Computed values

crystal & symmetry & theory & remark & result \\
\hline
O3RuSr & Imma, orthorhombic & PBEsol & - & total spin moment per formula unit 1.77 μB \\
CoLa2Pd & Amm2, orthorhombic & r2SCAN & - & total magnetic moment 0.00 μB/formula unit \\
EuHgInNa & P4/nmm, tetragonal & PBE & another spin order may be lower & magnetic moment 7.12 μB per formula unit \\
K2TeI2Cl4 & I4/m & r2SCAN & - & total spin moment 0.00 μB/formula unit \\
Br8RbTl2U & P2/m, monoclinic & r2SCAN+rVV10 & - & net moment per formula unit 0.00 μB \\
FO3SeTl & P-1, triclinic & r2SCAN+rVV10 & - & total magnetic moment 0.00 μB per formula unit \\
B2Eu2GeO8 & Pbcn, orthorhombic & r2SCAN & - & magnetic moment per formula unit 12.00 μB \\
SrMgH4 & Cmc21 & r2SCAN & - & total magnetic moment 0.00 μB per formula unit \\
FeGaO3 & P63/mmc & r2SCAN & other calculations of this phase find no net moment & magnetic moment 5.0 μB/formula unit \\
CaCoGe2Pd & I-4m2, tetragonal & r2SCAN & other calculations of this phase find no net moment & total magnetic moment per formula unit 1.04 μB \\
P4PdSi3 & I-42m, tetragonal & r2SCAN+rVV10 & - & magnetic moment per formula unit 0.00 μB \\
CuI4Tl3 & I-43m, cubic & r2SCAN+rVV10 & - & net magnetic moment 0.00 μB/formula unit \\
AsS3 & R32, rhombohedral & r2SCAN+rVV10 & - & net magnetic moment 0.00 μB/formula unit \\
MoRe2Si & Fm-3m, cubic & PBEsol & - & net moment 0.00 μB/formula unit \\
O5RuV2 & P-1, triclinic & r2SCAN+U & the magnetic order is undecided & net magnetic moment 2.0 μB/formula unit \\
inverse spinel Mg2O4Sn & Imma, orthorhombic & r2SCAN & - & net moment per formula unit 0.00 μB \\
Cs2PtSb2 & Cmcm, orthorhombic & r2SCAN+rVV10 & - & total magnetic moment per formula unit 0.00 μB \\
Ba7O12Ru2 & P21212, orthorhombic & r2SCAN & - & total spin moment 0.00 μB per formula unit \\
C2Mn2Y & I4/mmm, tetragonal & PBEsol & another spin order may be lower & magnetic moment 0.97 μB per formula unit \\
In4S3Se3 & I-4m2, tetragonal & r2SCAN+rVV10 & - & total magnetic moment 0.00 μB/formula unit \\
CsGdMgSe3 & Cmcm & r2SCAN+rVV10 & - & net magnetisation 0.00 μB per formula unit \\
Bi3CrGeVO12 & P21/m & r2SCAN & - & net magnetic moment 0.00 μB/formula unit \\
CuNi & Pm-3m, cubic & rSCAN & - & net magnetic moment per f.u. 0.25 μB \\
Au2MgMnN2Pt4 & I4/mmm, tetragonal & PBEsol+SOC & not the ground state & net magnetic moment 3.59 μB per formula unit \\